Calculated properties

HSE run on Ag4OF2 [C2/m] finished: magnitude of the largest O magnetic moment within atomic spheres = 0.27 μ_B
r2SCAN+rVV10 run on C14H13PS [P21] finished: energy above hull (E_hull) = 120 meV atom⁻¹, E_coh = 5.03 eV atom⁻¹, density ρ = 1.38 g/cm3
DD-RSH-CAM run on InSbS [C2/m], Br on S's site (remark: further charges may be stable) finished: transition level (+1/−1) above Ev = 1.31 eV
HSE06+D3 run on W3SeS4Te [Cm] finished: calculated band gap = 1.43 eV
r²SCAN run on U2AsN2 [P-3m1] finished: net magnetization = 0.60 μB per atom
diffusion Monte Carlo on cohesion (with LDA's fixed nodes, against r2SCAN) run on SrBe3O4 [P-62c] finished: ΔE_coh (DMC − DFT) = -0.13 eV atom⁻¹
HSE run on Ca2ZnAs2 [Cmc21] finished: calculated smallest direct gap = 1.62 eV, density ρ = 4.09 g/cm3, decomposition energy (negative if stable) = -64 meV atom⁻¹
r²SCAN run on VMo3Cu4Al4 [I4mm], at 4 GPa (remark: without LO-TO splitting) finished: highest optical phonon frequency at Γ = 330 1/cm
SevenNet-0+D3(BJ) (machine-learned potential) run on La4Te3SeCl4 [Fmm2] (remark: doubtful: the cell and its end members may not have kept one structure) finished: formation energy referenced to the Pmmn phases of LaSeCl and LaTeCl = 15.07 meV atom⁻¹
r2SCAN+rVV10 run on AgPdBr4 [C2/c] finished: closest Pd–Br contact distance = 2.49 angstrom, closest Ag–Br contact distance = 2.79 angstrom
HSE06+SOC run on La2W2O9 [P-1], holes finished: peak τ-scaled power factor σS²/τ at room temperature = 6.6 ×10¹⁰ W/(m K² s), peak τ-scaled power factor σS²/τ at 600 K = 8.1 ×10¹⁰ W/(m K² s), peak τ-scaled power factor σS²/τ at 900 K = 8.4 ×10¹⁰ W/(m K² s)
r2SCAN with HSE06 band edges run on diamond cubic elemental silicon, point defect Ti(i), under the most favorable growth conditions for the defect (remark: further charges may be stable) finished: formation energy for EF in the middle of the band gap = 2.75 eV
GGA-PBEsol run on In2GeS [Fdd2] finished: average volume per atom = 27.4 Å^3/atom
HSE run on AgMn(SeO4)2 [P-1] finished: calculated band gap = 3.01 eV
r2SCAN+U run on BaCoF5 [P212121] finished: B/G = 1.81, vl = 3.90 km/s, transverse elastic wave velocity vt = 2.20 km/s, mean sound speed = 2.45 km/s, Debye temperature = 302 K, κL,min = 0.79 W/m-K
r2SCAN+rVV10 run on 69.8HfO2-26ZrO2-4.2Al2O3 glass (mol%) (remark: a learned potential made the glass) finished: ion-clamped dielectric constant = 4.39, static dielectric constant = 19.3